Simulation summary

According to LDA, Ga2S3 (space group Pbcn) has a unit-cell volume (20 atoms) of 342.9 Å³ and a volume per atom of 17.15 Å³.
At the PBEsol level, CoFeNi2 (space group Pmmm, No. 47) (remark: not the ground state) shows a unit-cell volume (Z = 1) of 41.70 Å³.
According to revTPSS, β-Mg3As2 has a unit-cell volume (Z = 1) of 106.3 Å³.
At the MACE-MPA-0 (machine-learned potential) level, SiGeO4 (space group I41md) shows a unit-cell volume (24 atoms) of 213.1 Å³ and a volume per atom of 8.880 Å³.
According to LDA, BaSrZnAg (space group F-43m, No. 216) has a unit-cell volume (Z = 4) of 455.9 Å³ and a volume per atom of 28.50 Å³.
At the r²SCAN level, Pd7SnSb2 (space group P21/m) shows a unit-cell volume (Z = 6) of 1013 Å³ and a volume per atom of 16.89 Å³.
According to PBEsol, TeO2 (space group Ima2, No. 46) has a unit-cell volume (24 atoms) of 392.6 Å³.
At the PW91 level, SrAl2PbO6 (space group P4/mmm, No. 123) shows a unit-cell volume (Z = 1) of 112.2 Å³.
At the r²SCAN level, Cs2NaGdHF5 (space group I4mm) shows a unit-cell volume of 379.0 Å³, a number of atoms in the cell of 20 and a volume per atom of 18.95 Å³.
At the optB88-vdW level, CsSc(SeO3)2 (space group Pnma, No. 62) shows a unit-cell volume (Z = 4) of 685.2 Å³.
According to r²SCAN+U, Rb6V11O28 (space group Cm) has a unit-cell volume (90 atoms) of 1384 Å³.
According to SevenNet-0 (machine-learned potential), Ti3NbAl12 (space group Im-3m, No. 229) has a unit-cell volume (Z = 2) of 505.1 Å³ and a volume per atom of 15.78 Å³.
At the r²SCAN level, ZrCoBC (space group P4/nmm, No. 129) shows a unit-cell volume (8 atoms) of 84.32 Å³.
According to r²SCAN, BaY5Zn6 (space group Cmmm, No. 65) has a unit-cell volume (24 atoms) of 578.6 Å³.
At the r²SCAN level, BaHfV2O8 (space group I-4, No. 82) shows a unit-cell volume of 299.5 Å³ and a number of formula units Z of 2.
According to r²SCAN, Hf4TaMo7 (space group R-3m, No. 166) has a unit-cell volume (hexagonal axes, Z = 3) of 652.7 Å³.
According to GFN1-xTB (tight binding), Si2C3 (space group R3m, No. 160) has a unit-cell volume (hexagonal axes, Z = 6) of 312.3 Å³.
At the HSE06 level, ordered Cd0.25Zn0.75Te (space group P-43m, No. 215) shows a unit-cell volume of 244.4 Å³ and a number of atoms in the cell of 8.
According to r²SCAN, HfZrRu2P2 (space group P-4m2, No. 115) has a unit-cell volume (6 atoms) of 105.2 Å³ and a volume per atom of 17.54 Å³.
According to r²SCAN, HfIr (space group P4/mmm, No. 123) has a unit-cell volume of 34.37 Å³, a number of formula units Z of 1 and a volume per atom of 17.18 Å³.
At the r²SCAN level, LaNiCuSi (space group P-6m2) shows a unit-cell volume (8 atoms) of 144.8 Å³ and a volume per atom of 18.10 Å³.
According to MS-B86bl, Ti4MgCd (space group Cmmm) has a unit-cell volume (12 atoms) of 222.0 Å³ and a volume per atom of 18.50 Å³.
At the PBEsol level, cotunnite PbCl2 shows a unit-cell volume (12 atoms) of 312.7 Å³.
According to r²SCAN, V4C3 (space group I4/mmm, No. 139) has a unit-cell volume of 139.4 Å³ and a number of atoms in the cell of 14.